Calculated properties

When a Si vacancy adjacent to Hf incorporated on the Si sublattice (V_Si–Hf_Si) in α-quartz silicon(IV) oxide is calculated with HSE06 (remark: Hf_Si–v_Si can rearrange into a lower defect), the binding energy of the complex (> 0 is attractive) for neutral pair from neutral constituents is 2.41 eV.
When Be on C's site next to S on C's site in C (space group Fd-3m) is calculated with r2SCAN, the binding energy of the complex (> 0 is attractive) for (Be_C–S_C) (q = 0) formed from Be_C (q = -2) + S_C (q = +2) is 5.97 eV and the binding energy of the complex (> 0 is attractive) for (Be_C–S_C) (q = -1) formed from Be_C (q = -2) + S_C (q = +1) is 3.50 eV.
We ran HSE06 on a N vacancy adjacent to Al incorporated on the Si sublattice (V_N–Al_Si) in beta-trisilicon tetranitride (space group #176) and found that its binding energy of the complex (> 0 is attractive) for (Al_Si–V_N) (q = +2) formed from Al_Si (q = -1) + V_N (q = +3) is 2.25 eV, its binding energy of the complex (> 0 is attractive) for (Al_Si–V_N) (q = 0) formed from Al_Si (q = -1) + V_N (q = +1) is 1.45 eV, its binding energy of the complex (> 0 is attractive) for (Al_Si–V_N) (q = -1) formed from Al_Si (q = -1) + V_N (q = 0) is 0.73 eV and its binding energy of the complex (> 0 is attractive) for (Al_Si–V_N) (q = -2) formed from Al_Si (q = -1) + V_N (q = -1) is -0.19 eV.
We ran PBE0 on Si on Ge's site next to Y on Ge's site in α-quartz GeO2 (space group P3121) (remark: Si_Ge–Y_Ge can rearrange into a lower defect; the host may rearrange around Si_Ge–Y_Ge(+1); Y_Ge can rearrange into a lower defect; the host may rearrange around Y_Ge(+1)) and found that its binding energy of the complex (> 0 is attractive) for (Si_Ge–Y_Ge) (q = +1) formed from Si_Ge (q = 0) + Y_Ge (q = +1) is 0.10 eV.
When N incorporated on the O sublattice adjacent to Hf incorporated on the Ga sublattice (N_O–Hf_Ga) in monoclinic gallia is calculated with HSE06, the binding energy of the complex (> 0 is attractive) for (Hf_Ga–N_O) (q = +3) formed from Hf_Ga (q = +1) + N_O (q = +2) is -0.93 eV, the binding energy of the complex (> 0 is attractive) for (Hf_Ga–N_O) (q = +2) formed from Hf_Ga (q = +1) + N_O (q = +1) is -0.63 eV, the binding energy of the complex (> 0 is attractive) for (Hf_Ga–N_O) (q = +1) formed from Hf_Ga (q = +1) + N_O (q = 0) is -0.36 eV and the binding energy of the complex (> 0 is attractive) for (Hf_Ga–N_O) (q = 0) formed from Hf_Ga (q = +1) + N_O (q = -1) is 0.42 eV.
We ran r2SCAN on Ta incorporated on the W sublattice adjacent to C incorporated on the S sublattice (Ta_W–C_S) in tungstenite (tungsten(IV) sulfide) (space group #194) and found that its binding energy of the complex (> 0 is attractive) for (C_S–Ta_W) (q = -1) formed from C_S (q = 0) + Ta_W (q = -1) is -0.21 eV and its binding energy of the complex (> 0 is attractive) for (C_S–Ta_W) (q = -2) formed from C_S (q = -1) + Ta_W (q = -1) is -0.77 eV.
We ran HSE06 on a Sb vacancy adjacent to a Ga-on-Sb antisite defect (V_Sb–Ga_Sb) in zincblende gallium(III) antimonide (remark: Ga_Sb–v_Sb(-3) can rearrange into a lower defect; the host may rearrange around Ga_Sb–v_Sb(-3); Ga_Sb–v_Sb can rearrange into a lower defect; v_Sb(-1) can rearrange into a lower defect; v_Sb can rearrange into a lower defect) and found that its binding energy of the complex (> 0 is attractive) for Fermi level at the conduction band minimum is 0.11 eV.
When a H interstitial adjacent to S incorporated on the O sublattice (H_i–S_O) in monoclinic hafnium dioxide (space group #14) is calculated with HSE06 (remark: S_O–H_i(+7) is lower with its parts further apart; S_O–H_i(+7) may not be converged; S_O(+8) may not be converged; a level of S_O–H_i may be missing), the binding energy of the complex (> 0 is attractive) for Fermi level at the host's own trapped hole's level is -1.57 eV.
We ran r2SCAN on an O vacancy adjacent to Mg incorporated on the Cu sublattice (V_O–Mg_Cu) in cuprite (dicopper oxide) (remark: Mg_Cu–v_O(+1) has rearranged away from the named sites) and found that its binding energy of the complex (> 0 is attractive) for (Mg_Cu–V_O) (q = +1) formed from Mg_Cu (q = +1) + V_O (q = 0) is 0.28 eV.
When Al on B's site next to a vacancy of N in h-BN (space group P63/mmc) is calculated with HSE06, the binding energy of the complex (> 0 is attractive) for Fermi level at the valence band maximum is 2.50 eV, the binding energy of the complex (> 0 is attractive) for Fermi level in the middle of the gap is 2.53 eV and the binding energy of the complex (> 0 is attractive) for neutral pair from neutral constituents is 3.10 eV.
We ran HSE06 on Ca on Al's site next to Ga on Al's site in α-Al2O3 (space group R-3c) (remark: some electrons of Ca_Al–Ga_Al(-3) may be the host's own; some electrons of Ga_Al(-2) may be the host's own) and found that its binding energy of the complex (> 0 is attractive) for Fermi level at the conduction band minimum is -0.56 eV.
We ran HSE06 on a H interstitial adjacent to a Zr vacancy (H_i–V_Zr) in ordered Hf0.5Zr0.5O2 (space group #7) (long-range-ordered alloy) (remark: v_Zr–H_i(-5) may not be converged; v_Zr can rearrange into a lower defect) and found that its binding energy of the complex (> 0 is attractive) for Fermi level at the conduction band minimum is 0.15 eV.